HSE06 predicts that Fe3Ni5 intermetallic (Cmmm, No. 65) has a net moment per formula unit of 13.61 μB.

PBEsol gives Ni4Zn (R-3m) (remark: doubtful; other calculations of this phase find no net moment) a total spin moment of 1.85 μB per formula unit.

r2SCAN+rVV10 gives the strontium yttrium sulfide SrYS2 (P4/nmm, No. 129) a net magnetic moment of 0.00 μB per formula unit.

r2SCAN+rVV10 predicts that the potassium chromium vanadium telluride K3Cr2VTe6 (C2/m, No. 12) has a magnetic moment of 8.01 μB per formula unit.

r²SCAN gives the sodium chromium tin iodide Na2CrSnI6 (R3, No. 146) (remark: another spin order may be lower) a net magnetic moment of 4.0 μB/formula unit.

r²SCAN predicts that VW intermetallic (Pm-3m, No. 221) has a total magnetic moment per formula unit of 0.00 μB.

optPBE-vdW predicts that the copper chromium oxide CuCrO2 (Cmcm, No. 63) has a magnetic moment per formula unit of 0.00 μB.

r2SCAN+U+rVV10 predicts that BiI3-type FeCl3 has a magnetic moment of 0.00 μB per formula unit.

r²SCAN predicts that Tb4Ga13 (P2/m) (remark: 4f moments left out) has a total spin moment of 0.00 μB/formula unit.

r²SCAN gives Ti6ON2 (Pnnm, No. 58) a net moment per formula unit of 0.00 μB.

LDA predicts that the cobalt germanide CoGe (Pm-3m, No. 221) has a net magnetic moment of 0.68 μB per formula unit.

PBEsol predicts that YCd2In intermetallic (Fm-3m, No. 225) has a total magnetic moment of 0.00 μB per formula unit.